AlGa3Sb4 (Pm, #6) was studied in PET-OMat-S+D3(BJ) (machine-learned potential), where its softest optical mode frequency at q = 0 (negative if unstable) equals 34.99 cm⁻¹.

TiMo2Ru (F-43m) (at 9 GPa) was studied in MS2 (remark: doubtful), where its DOS near EF (about ±0.2 eV) equals 0.484 states/eV per atom.

Fe2LuO4 (Pm, #6) was studied in r2SCAN+U, where its formation energy from the elements equals -2.41 eV/atom.

Measurements on TiZnO3 (R-3) find a density of 5.16 g/cm³. Within r2SCAN, LiNbO3-type TiZnO3 (R3c, #161) is found to have an energy above hull (E_hull) of 35 meV per atom, a cohesive energy of 5.56 eV/atom and a mass density of 5.22 g/cc.

Electron carriers in TaAgRb2S4 (Fddd, #70) was studied in HSE06 + SOC, where its S (600 K, doping 1e+18 cm⁻³) equals -754 μV K⁻¹, its S (600 K, doping 1e+19 cm⁻³) equals -556 μV K⁻¹, its S (600 K, doping 1e+20 cm⁻³) equals -357 μV K⁻¹ and its S (600 K, doping 1e+21 cm⁻³) equals -156 μV K⁻¹.

Y8SiSe4S3(10-11) (R-3m, #166) (terminated by a half layer of Y, with Se2S2 beneath) was studied in r2SCAN, where its work function Φ equals 2.22 eV.

Within r2SCAN, SnIn2Y (P4/mmm, #123) is found to have a theoretical E_gap of 0.00 eV.

La4P2Cl3 (P-3m1, #164) was studied in r2SCAN+rVV10, where its formation energy from the elements equals -2.19 eV/atom.

Within r2SCAN+rVV10, against HSE06's band edges, a Co substitutional in rhombohedral C60 polymer (C) is found to have a donor depth below Ec of 0.71 eV, a deepest defect transition level, from the nearer of the VBM and CBM of 0.60 eV, a peak emission energy Eem of the defect of 0.65 eV and a classical energy barrier to non-radiative capture at the defect of 1.80 eV.

Within HSE06 + SOC, BiYSe3 (P21/m, #11) is found to have an undoped electrical conductivity over relaxation time at 600 K of 0.00019 ×10¹⁸ per Ω m s and an undoped electrical conductivity over relaxation time at 900 K of 0.0092 ×10¹⁸ per Ω m s.

Pt2MoSe2S3Te (P1, #1) was studied in MS-B86bl (remark: doubtful), where its electron band mass equals 1.46 mₑ.

GaMn8Nb3 (P3m1, #156) was studied in r2SCAN, where its mean atomic volume equals 14.3 Å³ per atom.